DFT results

DFT-r2SCAN gives GeZr2 [Pnma] a plasma frequency of 2.71 eV, an RMS Fermi velocity of 2.85 ×10⁵ m/s, a ρ0 × λ of 20.9 ×10⁻¹⁶ Ω m², a ħω_p,min of 2.09 eV, a max. plasma freq. of 3.36 eV and a resistivity–mean free path product along the best axis of 13.8 ×10⁻¹⁶ Ω m².
DFT-r2SCAN predicts that AlMgY4Zn2 [R-3m] has a plasma frequency of 3.48 eV, an RMS Fermi velocity of 3.56 ×10⁵ m/s, a ρ0 × λ of 16.2 ×10⁻¹⁶ Ω m², a ħω_p,min of 3.39 eV, a max. plasma freq. of 3.52 eV and a resistivity–mean free path product along the best axis of 15.7 ×10⁻¹⁶ Ω m².
DFT-r2SCAN predicts that Rh2V5W [Amm2] has a plasma frequency of 3.57 eV, an RMS Fermi velocity of 2.58 ×10⁵ m/s, a ρ0 × λ of 12.7 ×10⁻¹⁶ Ω m², a ħω_p,min of 3.43 eV, a max. plasma freq. of 3.68 eV and a resistivity–mean free path product along the best axis of 11.9 ×10⁻¹⁶ Ω m².
r2SCAN+rVV10 gives La3OSn [C2/m] a plasma frequency of 2.66 eV, an RMS Fermi velocity of 3.64 ×10⁵ m/s, a ρ0 × λ of 26.5 ×10⁻¹⁶ Ω m², a ħω_p,min of 2.43 eV, a max. plasma freq. of 2.96 eV and a resistivity–mean free path product along the best axis of 21.2 ×10⁻¹⁶ Ω m².
DFT-r2SCAN predicts that Cu2Ga3NiScZr2 [Amm2] has a plasma frequency of 2.85 eV, an RMS Fermi velocity of 2.70 ×10⁵ m/s, a ρ0 × λ of 18.0 ×10⁻¹⁶ Ω m², a ħω_p,min of 2.10 eV, a max. plasma freq. of 3.88 eV and a resistivity–mean free path product along the best axis of 10.0 ×10⁻¹⁶ Ω m².
DFT-r2SCAN gives AlGe8Y4 [Pmm2] a plasma frequency of 3.30 eV, an RMS Fermi velocity of 5.64 ×10⁵ m/s, a ρ0 × λ of 28.4 ×10⁻¹⁶ Ω m², a ħω_p,min of 1.47 eV, a max. plasma freq. of 4.09 eV and a resistivity–mean free path product along the best axis of 17.9 ×10⁻¹⁶ Ω m².
DFT-r2SCAN gives BIrMgNi2 [P4/mmm] a plasma frequency of 1.49 eV, an RMS Fermi velocity of 3.27 ×10⁵ m/s, a ρ0 × λ of 80.3 ×10⁻¹⁶ Ω m², a ħω_p,min of 1.48 eV, a max. plasma freq. of 1.50 eV and a resistivity–mean free path product along the best axis of 71.9 ×10⁻¹⁶ Ω m².
DFT-r2SCAN predicts that LuRhAl [Pnma] has a plasma frequency of 3.81 eV, an RMS Fermi velocity of 4.45 ×10⁵ m/s, a ρ0 × λ of 16.1 ×10⁻¹⁶ Ω m², a ħω_p,min of 2.22 eV, a max. plasma freq. of 4.93 eV and a resistivity–mean free path product along the best axis of 9.70 ×10⁻¹⁶ Ω m².
DFT-r2SCAN gives AgCaSn [P-6m2] a plasma frequency of 3.02 eV, an RMS Fermi velocity of 6.12 ×10⁵ m/s, a ρ0 × λ of 36.0 ×10⁻¹⁶ Ω m², a ħω_p,min of 1.75 eV, a max. plasma freq. of 3.48 eV and a resistivity–mean free path product along the best axis of 27.6 ×10⁻¹⁶ Ω m².
DFT-r2SCAN gives FePt6Zn [P4/mmm] a plasma frequency of 5.44 eV, an RMS Fermi velocity of 4.64 ×10⁵ m/s, a ρ0 × λ of 8.48 ×10⁻¹⁶ Ω m², a ħω_p,min of 5.22 eV, a max. plasma freq. of 5.55 eV and a resistivity–mean free path product along the best axis of 8.30 ×10⁻¹⁶ Ω m².
DFT-r2SCAN predicts that MgSnY [I4/mmm] has a plasma frequency of 2.95 eV, an RMS Fermi velocity of 5.07 ×10⁵ m/s, a ρ0 × λ of 29.9 ×10⁻¹⁶ Ω m², a ħω_p,min of 2.05 eV, a max. plasma freq. of 3.31 eV and a resistivity–mean free path product along the best axis of 24.2 ×10⁻¹⁶ Ω m².
DFT-r2SCAN predicts that Al3IrSc4 [Pmmm] has a plasma frequency of 2.94 eV, an RMS Fermi velocity of 4.63 ×10⁵ m/s, a ρ0 × λ of 27.6 ×10⁻¹⁶ Ω m², a ħω_p,min of 1.92 eV, a max. plasma freq. of 4.05 eV and a resistivity–mean free path product along the best axis of 15.7 ×10⁻¹⁶ Ω m².
DFT-r2SCAN predicts that Ca2Ga6MgNi [P-3m1] has a plasma frequency of 4.64 eV, an RMS Fermi velocity of 6.68 ×10⁵ m/s, a ρ0 × λ of 15.9 ×10⁻¹⁶ Ω m², a ħω_p,min of 3.94 eV, a max. plasma freq. of 4.96 eV and a resistivity–mean free path product along the best axis of 14.5 ×10⁻¹⁶ Ω m².
DFT-r2SCAN gives IrAg2Zn8 [Immm] a plasma frequency of 5.74 eV, an RMS Fermi velocity of 8.61 ×10⁵ m/s, a ρ0 × λ of 13.6 ×10⁻¹⁶ Ω m², a ħω_p,min of 4.48 eV, a max. plasma freq. of 6.63 eV and a resistivity–mean free path product along the best axis of 11.1 ×10⁻¹⁶ Ω m².
r2SCAN+rVV10 predicts that IrSeTe [P3m1] has a plasma frequency of 4.71 eV, an RMS Fermi velocity of 5.30 ×10⁵ m/s, a ρ0 × λ of 12.9 ×10⁻¹⁶ Ω m², a ħω_p,min of 3.74 eV, a max. plasma freq. of 5.13 eV and a resistivity–mean free path product along the best axis of 11.0 ×10⁻¹⁶ Ω m².
DFT-r2SCAN predicts that AgPd2Ta [P4/mmm] has a plasma frequency of 5.87 eV, an RMS Fermi velocity of 6.33 ×10⁵ m/s, a ρ0 × λ of 9.73 ×10⁻¹⁶ Ω m², a ħω_p,min of 5.56 eV, a max. plasma freq. of 6.02 eV and a resistivity–mean free path product along the best axis of 8.94 ×10⁻¹⁶ Ω m².